DFT (PBEsol) gives A15 Nb₃Pt a cell volume V (8 atoms) of 134.8 Å³.

r2SCAN+rVV10 gives La₂Zr₂O₇ (Fd3̄m) a cell volume V of 1255 Å³ and a number of atoms in the cell of 88.

DFT (LDA) predicts that WMo₃Te₈ (Pm) has a cell volume V of 295.7 Å³, a number of formula units Z of 1 and a volume per atom of 24.64 Å³.

r2SCAN+rVV10 predicts that Na2POS2 (C2/m) has a cell volume V of 457.4 Å³ and a number of formula units Z of 4.

optB88-vdW predicts that CsBa₂SnS₄Cl (P2₁/c) has a cell volume V of 1117 Å³ and a number of formula units Z of 4.

DFT (PBEsol) gives WNb₃C₂N₂ (P3m1) a cell volume V (Z = 1) of 85.85 Å³.

PET-OMat-S (machine-learned potential) predicts that PdSn₂ (Fm3̄m) has a cell volume V of 283.0 Å³ and a number of formula units Z of 4.

DFT (LDA) predicts that Ta2Nb2MoC5 (R-3m) has a cell volume V (hexagonal axes, Z = 3) of 320.0 Å³ and a volume per atom of 10.67 Å³.

r2SCAN+D3(BJ)-ATM+SOC predicts that Ti3Nb (Cmcm) has a cell volume V of 275.3 Å³ and a number of atoms in the cell of 16.

DFT (r2SCAN) predicts that Ti4Fe2Ru7Al (R-3m) has a cell volume V (hexagonal axes, Z = 3) of 583.0 Å³ and a volume per atom of 13.88 Å³.

r2SCAN+SOC gives Ta2NbWGe2Si6 (I4mm) a cell volume V (Z = 2) of 351.5 Å³.

DFT (PBEsol) predicts that BaRu₂Ge₂ (Fddd) has a cell volume V (Z = 8) of 841.2 Å³.

MACE-MPA-0 (machine-learned potential) gives HfTiN₂H₂ (P4mm) a cell volume V of 61.42 Å³ and a number of formula units Z of 1.

DFT (r2SCAN) predicts that GaAlAs2 (P3m1) has a cell volume V (4 atoms) of 91.29 Å³.

DFT (r2SCAN) predicts that Ta₃W₂Rh (P4/mmm) has a cell volume V (Z = 1) of 99.30 Å³ and a volume per atom of 16.55 Å³.

DFT (PBEsol) gives Au₂HgGeS₂Te₂ (Fmm2) a cell volume V of 844.4 Å³ and a number of atoms in the cell of 32.